Simulation summary

Crystal, Space group, Functional, Conventional cell volume [Å³], Number of formula units Z
Cd₄Bi₆O₁₃, Amm2, r2SCAN, 733.7, 2